First-principles data

GaNY₃ in Pm3̄m, uniaxial strain ε = +0.8% along [001] by GGA-PBEsol => atomic volume 21 Å3/atom
La6SiSb2Se3 in C2/m by r2SCAN+rVV10 => Im ε_inter at ħω = 3 eV 7.9, Im ε_inter at ħω = 5 eV 7.9
AgIn₅Zr₆ in Cmmm by r²SCAN => L* 73, a* (CIELAB colour) 1, b* value 0.00, chroma in the CIE L*a*b* colour space 1
CoGa2O4 in Imma by GGA-PBE => spin magnetic moment of Co 2.43 μ_B
TiPtCuAu in I-4m2 by r²SCAN => N(E_F) 0.40 per eV per atom
Cs₃KO₈Tc₂ in C2/m by HSE => calculated band gap 1.6 eV
vanadium(III) oxyfluoride in Pmn2₁ by r2SCAN+U => density 4.33 g/cm3, ΔE vs. competing phases 8 meV/atom [experiment: VOF (rutile, P42/mnm): density 4.41 g/cm³ (X-ray density, X-ray cell)]
Ca2Pt4CuSi3 in P-4m2, neutral Cu-on-Si antisite (4-fold site), 30-atom cell by r²SCAN => average outward movement of the atoms coordinating the defect site 0.127 Å, maximum atomic displacement in the host lattice 0.172 Å
Ag₂BeGeO₄ in I4̄ by r²SCAN => pressure derivative of the band gap 4.5 meV/GPa, calculated band gap volume deformation potential -0.57 eV, calculated change in the smallest direct energy gap per unit volumetric strain -0.92 eV, bulk modulus −V(∂P/∂V) 128 GPa
Ag₂Au₅Mn in I4/mmm by r²SCAN => elastic shear modulus 29.3 GPa, modulus of elasticity in tension 81.9 GPa, Poisson's ratio (μ) 0.40, density 15.2 g/cm3, bulk modulus −V(∂P/∂V) 133 GPa, universal anisotropy factor A_U 0.90
BIr₃Na in P6/mmm by PET-OMAD-S (machine-learned potential) => atomic volume 14 Å3/atom
CrP₂RhSr in I4̄m2 by r²SCAN => plasma energy ħω_p 3.16 eV, Fermi velocity v_F (rms) 4.59 ×10⁵ m/s, electrical resistivity times electron MFP 23.1 ×10⁻¹⁶ Ω m², ħω_p,min 2.26 eV, largest principal plasma frequency 3.53 eV, product of resistivity and electron mean free path along the most favourable axis 19.1 ×10⁻¹⁶ Ω m²
FeTaTe₂ in P3m1, atomically thin sheet, 2 ML by r2SCAN+rVV10 => net magnetic moment μ 0.2 μB/atom
Ba₃NaO₆Ru in R3̄c, temperature: 300 K by r²SCAN => lattice contribution to the thermal conductivity 4.1 W/(m·K), isotopically pure κ_ph 4.1 W/(m·K), phonon thermal conductivity κ_ph in grains of size 100 nm 2.7 W/(m·K), lattice heat diffusivity 1.9 mm²/s, volumetric heat capacity at constant volume 2.20 MJ/(m³ K), heat-capacity-weighted mean anharmonic linewidth relative to frequency (%) 2.1
C₁₂H₁₄Br₂I₄N₂Pb in P2₁/c by r2SCAN+rVV10 => single-crystal elastic constant C46 -1.1 GPa
C₈H₂₄FeN₂Se₁₀Sn₄ in I4̄ by r2SCAN+rVV10 => energy above the convex hull 79 meV/atom, crystal binding energy relative to isolated atoms 3.77 eV/atom, density 3.30 g/cm3, formation energy per atom including spin-orbit coupling -0.237 eV/atom
Ti3TaN4 in Pm-3m, neutral Ti vacancy, Ti-rich by r²SCAN => formation energy E_f 2.0 eV
Ga₂La₈Sn in C2/m by r²SCAN => real part of the dielectric function at 633 nm -7.2, imaginary permittivity ε″ at 633 nm 24
TlCr(SO4)2 in P-3 by r2SCAN+U => local magnetic moment on Cr 2.45 μ_B
Cl₆NpRb₂Tl in P2₁/c by r2SCAN+U => energy above the convex hull 29 meV/atom, density 3.93 g/cm3
ZnCo2MnO4 in I-42m by r2SCAN+U => atomic volume 12 Å3/atom
Ga₂Mg₂Pd in C2/m by r²SCAN => volume-normalised absorption cross-section of a small spherical particle in water over 400–700 nm 17 μm²/μm³, volume-normalised absorption cross-section of a small spherical particle in water over 700–1350 nm 3.4 μm²/μm³
AgCu₃Se₂ in C2/m by r²SCAN => electric field gradient V_zz at Ag 3.84 ×10²¹ V/m², Ag-site field-gradient asymmetry parameter 0.61
AsCa₂MgP in Cmc2₁, hole transport by HSE06 + spin-orbit coupling => peak thermoelectric power factor per relaxation time at 300 K 7.4 ×10¹⁰ W/(m K² s), peak thermoelectric power factor per relaxation time at 600 K 25 ×10¹⁰ W/(m K² s), peak thermoelectric power factor per relaxation time at 900 K 43 ×10¹⁰ W/(m K² s)